{"compound": "Cu(111)/monazite-type LaPO₄(010)", "method": "r²SCAN+rVV10", "remark": "this method failed a lab check: a work of adhesion's change between two substrates", "work of separation [J/m²]": 0.590, "work of adhesion (at most twice the metal's surface energy) [J/m²]": 0.594, "contact angle [degrees]": 133}
{"compound": "LiZrPt", "space_group": "Cmcm", "method": "DFT (r2SCAN)", "interband ε2 (3 eV)": 8.0, "interband ε2 (5 eV)": 11}
{"compound": "Cr3RhN", "space_group": "Pm-3m", "method": "DFT (r2SCAN)", "strongest Raman line efficiency [×10⁻⁹ per cm per sr]": 0, "total Raman efficiency [×10⁻⁹ per cm per sr]": 0}
{"compound": "Sc₁₀O₆Se₉", "space_group": "C2/m", "system": "(132) surface", "method": "r²SCAN+rVV10", "surface energy [J/m²]": 0.63}
{"compound": "C₂₈H₃₂O₄S₂", "space_group": "P1̄", "method": "hybrid DFT (HSE06)", "calculated least direct gap [eV]": 1.90, "calculated band gap with spin-orbit coupling [eV]": 1.83}
{"compound": "a-Si-H-N (29 at.% H and 16 at.% N, balance Si, 1.936 g/cc)", "method": "r²SCAN with HSE06's shift", "remark": "a learned potential made the glass; this method failed a lab check: refractive index", "refractive index at 633 nm": 2.967}
{"compound": "orthorhombic YGe₃(010) grown on rhombohedral MoS₂(0001)", "method": "r²SCAN+rVV10", "remark": "this method failed a lab check: work of separation", "work of separation [J/m²]": 1.37}
{"compound": "Hf₃TiSe₅Te₃", "space_group": "P3m1", "system": "at 8 GPa", "method": "r²SCAN+rVV10", "density of states within about 0.4 eV of the Fermi level [states/eV per atom]": 0.276}
{"compound": "Y₂Pt₆Sn", "space_group": "C2/m", "method": "DFT (r2SCAN)", "interband ε2 (3 eV)": 13, "interband ε2 (5 eV)": 7.1}
{"compound": "post-perovskite MgGeO₃", "system": "point defect Al_Mg, in the growth that favours it most", "method": "r²SCAN with HSE06 band edges", "formation energy with Fermi level at valence band top (charge +1) [eV]": -2.02, "formation energy with Fermi level at valence band top (charge 0) [eV]": 2.70}
{"compound": "CoZn₅", "space_group": "R32", "method": "DFT (r2SCAN)", "lowest optical phonon at the zone centre (negative if imaginary) [cm⁻¹]": 109.8}
{"compound": "Rh₂Ga", "space_group": "Pnma", "method": "DFT (r2SCAN)", "shear modulus [GPa]": 87.3, "Young's modulus [GPa]": 232, "Poisson ratio": 0.33, "density [g/cm³]": 11.1, "hydrostatic bulk modulus [GPa]": 226, "universal anisotropy index": 0.13}
{"compound": "La₂ScIr₄Si₃", "space_group": "P4̄m2", "method": "DFT (r2SCAN)", "absorption of a small sphere in water (400 to 700 nm) [μm²/μm³]": 11, "absorption of a small sphere in water (700 to 1350 nm) [μm²/μm³]": 6.5}
{"compound": "ZnSnAsP", "space_group": "I2₁2₁2₁", "system": "point defect Li_Zn, in the growth that favours it most", "method": "r²SCAN with HSE06 band edges", "formation energy with Fermi level at valence band top (charge 0) [eV]": 0.96, "formation energy with Fermi level at valence band top (charge -1) [eV]": 0.98}
{"compound": "La₂Pt₄Al₃Sn", "space_group": "P4̄m2", "method": "DFT (r2SCAN)", "permittivity at 633 nm (ε1)": -5.6, "permittivity at 633 nm (ε2)": 14}
{"compound": "Eu6ClF13", "space_group": "P21/c", "method": "DFT (r2SCAN)", "volume [Å³ per atom]": 14.9}
{"compound": "ErSi contact to AlSb(110)", "method": "r²SCAN with HSE06 band edges", "remark": "this method failed a lab check: a barrier's change between two contacts on one III–V crystal; this method failed a lab check: a barrier's change between two nitrides or other such compounds on Si or Ge; 4f levels left out", "electron barrier [eV]": 0.81, "hole barrier [eV]": 0.76}
{"compound": "cubic La₂Hf₂O₇(110) grown on tetragonal BaSe₃(100)", "method": "r²SCAN+rVV10", "work of separation [J/m²]": 0.439, "shortest distance across [Å]": 2.51, "interface dipole [eV]": -1.32}
{"compound": "ilmenite-type CaSnO₃(011̄2) on top of hexagonal Ba₄Ta₂O₉(0001)", "method": "r²SCAN+rVV10 with HSE06 band edges", "valence offset (film less substrate) [eV]": -0.66, "conduction offset (film less substrate) [eV]": -1.46}
{"compound": "C₁₄H₆Mn₂O₆", "space_group": "P1̄", "system": "at 1.5 GPa", "method": "r²SCAN+rVV10", "remark": "doubtful", "hole mass (harmonic mean over directions) [m_e]": 9.294}
{"compound": "Ru2CoAl4", "space_group": "R-3m", "system": "+2% uniaxial strain along [11-20], other dimensions held", "method": "PET-OMat-S (machine-learned potential)", "lowest optical phonon at the zone centre (negative if imaginary) [cm⁻¹]": 85.99}
{"compound": "Co₅Cu₇", "space_group": "Cmmm", "method": "hybrid DFT (HSE06)", "density of states within about 0.4 eV of the Fermi level [states/eV per atom]": 0.252, "spin polarisation near the Fermi level [%]": -18.04, "largest spin moment on one atom [μB]": 2.123}
{"compound": "CuMn2O4", "space_group": "Fd-3m", "system": "spins parallel", "method": "DFT (PBEsol)", "lattice constant a [Å]": 8.137, "density [g/cm³]": 5.854, "mean distance to the nearest neighbour [Å]": 1.935, "expt.": "CuMn2O4 (fcc, Fd-3m): a = 8.33 Å; CuMn2O4 (Fd-3m): density = 5.01 g/cm³"}
{"compound": "C₈H₅Br₃FNO", "space_group": "P1̄", "method": "r²SCAN+rVV10", "formation energy [eV per atom]": -0.18}